Al2In4As5Sb [Cm] | DFT-r2SCAN | volume of the conventional unit cell: 660.7 Å³ | number of formula units Z: 2 | volume per atom: 27.53 Å³
Sn4As3 [R-3m] | PET-OMat-S (machine-learned potential) | volume of the conventional unit cell (hexagonal axes, 21 atoms): 551.4 Å³